Computed values

At the r2SCAN+rVV10 level, triclinic C₁₈H₁₆O₄S₂ in P1̄ shows a dNN(C–H) of 1.08 Å, a dNN(C–O) of 1.23 Å, a distance between nearest carbon atoms of 1.37 Å and a dNN(C–S) of 1.71 Å.
At the DFT-r2SCAN level, orthorhombic Pd₁₉Tl₅ in Pmmm shows a formation energy from the elements of -0.20 eV/atom.
According to DFT-r2SCAN, tetragonal La₂Ni₄InSi₃ in P4̄m2 has a CIELAB lightness of 74, an a* (CIELAB colour) of -1, a CIELAB b* of 7 and a CIELAB chroma C* of 7.
At the r2SCAN+rVV10 level, orthorhombic HfIrCu in Cmcm shows a V/N of 15.9 Å^3/atom.
At the DFT-r2SCAN level, monoclinic LaMoN₃ in P2₁/m shows a volumetric mass density of 5.45 g cm⁻³.
According to DFT-r2SCAN, K3TeO3F3 in R3 has a formation energy from the elements of -2.15 eV/atom.
At the r2SCAN+rVV10 level, orthorhombic Tl₂SrInCl₅ in Cmc2₁ shows an energy above the hull (EAH) of 104 meV/atom, an atomisation energy per atom of 3.41 eV/atom, a volumetric mass density of 4.24 g cm⁻³ and a formation energy per atom including spin-orbit coupling of -1.609 eV/atom.
According to r2SCAN+rVV10, the (001) surface of Ta7S12 in C2/m has a work function Φ of 6.02 eV.
According to r2SCAN+U, monoclinic BiCo₃O₈ in C2/m has a TN of 11 K, a mean-field estimate of the ordering temperature of 18 K, a Weiss temperature θW of -16 K, a spin-wave bandwidth of 10 meV, a largest spin-wave velocity of 5.8 km/s and a lowest magnon propagation speed of 0.96 km/s.
At the r2SCAN+rVV10 level, I4̄2d AgInSe₂ (110) with a Fm3̄m TiN (100) overlayer (remark: this method failed a lab check: work of separation) shows a work of interfacial separation of 0.907 J/m^2.
At the SevenNet-l3i5 (machine-learned potential) level, orthorhombic Co₃PtPdNi₇ in Pmmm (remark: without LO-TO splitting) shows a highest optical phonon frequency at Γ of 301 cm-1.
According to DFT-HSE06, an O-site vacancy in wolframite-type scandium tantalate (on the 4g position, fractional coordinates 0.28, 0.39, 0.06) (remark: further charges may be stable) has a ZPL energy for hole capture by the +1 charge state of 3.80 eV, a dFC (hole capture, initial charge state +1) of 1.28 eV, a mean phonon energy Eph for capture of a hole by the +1 charge state of 56 meV, a lower bound on the Huang–Rhys factor S for hole capture in charge state +1 of 23.1, a classical hole capture barrier (q = +1) of 1.24 eV and an emission maximum assuming radiative hole capture by a center of charge +1 of 2.52 eV.